We ran r²SCAN with hybrid band edges on a-Al₀.₆Ca₀.₄O₁.₃ in contact with GaN (remark: a learned potential made the glass) and found that its valence band offset (VBO, barrier for holes) is 1.273 eV.

We ran r²SCAN with hybrid band edges on a-Hf₀.₆La₀.₄O₁.₈ in contact with GaN (remark: a learned potential made the glass) and found that its valence band offset (VBO, barrier for holes) is 0.952 eV.

We ran r²SCAN with HSE06 band edges on the crystalline ZrC/a-HfSiO₄ interface, with 7 interfacial O atoms per nm² (remark: a learned potential made the glass; doubtful) and found that its Schottky barrier Φp is 4.719 eV.

When the crystalline Mo₃HfN₄/a-ZrO₂ interface is calculated with r²SCAN with HSE06 band edges (remark: a learned potential made the glass; doubtful), the Schottky barrier Φp is 4.28 eV.

When the crystalline Ir₃Ni/a-HfO₂ interface, with 2 interfacial O atoms per nm² is calculated with r²SCAN with HSE06 band edges (remark: a learned potential made the glass; doubtful), the Schottky barrier Φp is 2.80 eV.

When the crystalline Ir₃Zr/a-ZrO₂ interface, with 2 interfacial O atoms per nm² is calculated with r²SCAN with HSE06 band edges (remark: a learned potential made the glass; doubtful), the Schottky barrier Φp is 3.37 eV.

We ran r²SCAN with HSE06 band edges on the crystalline W₃Nb/a-Al₂O₃ interface, with 7 interfacial O atoms per nm² (remark: a learned potential made the glass; doubtful) and found that its Schottky barrier Φp is 3.577 eV.

When largely disordered Zr3Ba on amorphous HfO2 is calculated with r²SCAN with HSE06 band edges (remark: a learned potential made the glass; doubtful), the Schottky barrier Φp is 4.672 eV.

We ran r²SCAN with HSE06 band edges on the largely disordered Be₃Mg/a-Al₂O₃ interface, with 7 interfacial O atoms per nm² (remark: a learned potential made the glass; doubtful) and found that its Schottky barrier Φp is 5.143 eV.

We ran r²SCAN with HSE06 band edges on the largely disordered TcZr/a-ZrO₂ interface, with 7 interfacial O atoms per nm² (remark: a learned potential made the glass; doubtful) and found that its Schottky barrier Φp is 4.118 eV.

We ran r²SCAN with HSE06 band edges on the Ba₃Ir/a-Al₂O₃ interface (remark: a learned potential made the glass; doubtful) and found that its Schottky barrier Φp is 5.092 eV.

We ran r²SCAN with HSE06 band edges on the Cu₃Au/a-HfSiO₄ interface (remark: a learned potential made the glass; doubtful) and found that its Schottky barrier Φp is 4.325 eV.

We ran r²SCAN with HSE06 band edges on NbNi on amorphous ZrO2 (remark: a learned potential made the glass; doubtful) and found that its Schottky barrier Φp is 3.90 eV.

When the Pb₃Co/a-ZrO₂ interface is calculated with r²SCAN with HSE06 band edges (remark: a learned potential made the glass; doubtful), the Schottky barrier Φp is 3.645 eV.

We ran r²SCAN with HSE06 band edges on the crystalline WC/a-ZrO₂ interface, with 2 interfacial O atoms per nm² (remark: a learned potential made the glass; doubtful) and found that its Schottky barrier Φp is 3.375 eV.

When the LuPb/a-Al₂O₃ interface is calculated with r²SCAN with HSE06 band edges (remark: a learned potential made the glass; doubtful), the Schottky barrier Φp is 4.94 eV.

We ran r²SCAN with HSE06 band edges on the crystalline TaWN₂/a-Al₂O₃ interface (remark: a learned potential made the glass; doubtful) and found that its Schottky barrier Φp is 3.171 eV.

We ran r²SCAN with HSE06 band edges on the crystalline CdRh/a-HfO₂ interface (remark: a learned potential made the glass; doubtful) and found that its Schottky barrier Φp is 3.306 eV.

When the Co₃Ir/a-ZrO₂ interface is calculated with r²SCAN with HSE06 band edges (remark: a learned potential made the glass; doubtful), the Schottky barrier Φp is 3.35 eV.

We ran r²SCAN with HSE06 band edges on the Ba₃Ru/a-Al₂O₃ interface (remark: a learned potential made the glass; doubtful) and found that its Schottky barrier Φp is 5.10 eV.